DFT results

cubic CdRb2F6 in Fm-3m, no. 225; HSE06 hybrid DFT; unit cell volume 676.6 Å³; number of atoms in the cell 36
Sc in P6/mmm; MACE-MPA-0 (machine-learned potential); unit cell volume 72.51 Å³; number of atoms in the cell 3